Simulation summary

formula; symmetry; system; theory; remark; result
gadolinium orthogallate (001)/barium ditelluride (101) stack; -; -; r2SCAN+rVV10; -; "ideal work of separation (W_sep) 1.00 J m-2; shortest interfacial contact distance 2.43 Å; interface dipole potential step ΔV -0.390 eV"
Cs3Y2Br9; R-3c; (10-11) slab, top layer Br (out of CsBr2), then Br, CsBr (out of CsBr2) and Y, from the bulk band edges; r2SCAN+rVV10; -; surface ionisation energy 7.23 eV
LaVGe3; P63/mmc; -; r2SCAN; -; total magnetic moment per atom 0.00 μB/atom
aluminum nitride (11-20)/magnesium titanate (01-12) stack; -; -; r2SCAN+rVV10; -; "ideal work of separation (W_sep) 3.13 J m-2; shortest interfacial contact distance 1.80 Å; interface dipole potential step ΔV 0.586 eV"
ordered Cs1.5Na0.5ZnF4; P-3m1; -; r2SCAN; -; VB1–VB2 splitting 0.00 eV
V2RhC; R3m; -; SOGGA; -; "DOS near EF (about ±0.2 eV) 0.743 states/eV per atom; Fermi-surface average of vF 2.766 10⁵ m/s"
Li5PaO5; C2/m; -; r2SCAN; -; CBM effective mass 3.30 mₑ
zinc aluminate spinel; Fd-3m; -; r2SCAN; -; average LO phonon energy 93 meV
chalcopyrite BeSiP2; -; O substituting for P; r2SCAN with HSE06 band edges; -; "transition level ε(+1/0) measured from the VBM 1.43 eV; transition level ε(+1/0) measured down from the CBM 0.44 eV; transition level ε(0/-1) measured from the VBM 1.55 eV; transition level ε(0/-1) measured down from the CBM 0.32 eV"
orthorhombic copper zinc silicon selenide; -; -; r2SCAN + spin-orbit coupling; The undoped crystal's own electrons and holes change the coefficient by 10 μV/K or more up to 10¹⁸ per cm³ at 900 K, and the second set's often at heavier doping and lower temperature too. Those values hang on the gap, and on giving electrons and holes the same relaxation time. r2SCAN usually makes a gap too narrow. HSE06 gives these bands a gap of 1.64 eV; "relaxation-time-normalized electrical conductivity of the undoped crystal parallel to the a axis at 600 K 0.00074 ×10¹⁸ per Ω m s; relaxation-time-normalized electrical conductivity of the undoped crystal parallel to the a axis at 900 K 0.026 ×10¹⁸ per Ω m s; intrinsic σ/τ along b at 600 K 0.00046 ×10¹⁸ per Ω m s; intrinsic σ/τ along b at 900 K 0.016 ×10¹⁸ per Ω m s; ratio of c-axis electrical conductivity to relaxation time at 600 K without doping 0.00053 ×10¹⁸ per Ω m s; ratio of c-axis electrical conductivity to relaxation time at 900 K without doping 0.018 ×10¹⁸ per Ω m s"
Cd2OSe; I-42d; F substituting for O, growth conditions most conducive to defect formation; r2SCAN with HSE06 band edges; Its formation energy is below zero at every Fermi level, so either the crystal takes up this defect in bulk, or a competing phase that would limit it isn't listed; defect formation energy with EF halfway between the VBM and CBM -0.65 eV
La3Mg2In3; Immm; -; r2SCAN; -; "In 5p orbital occupancy per atom 2.3; centre of gravity of the occupied In 5p states with respect to the Fermi energy -1.74 eV"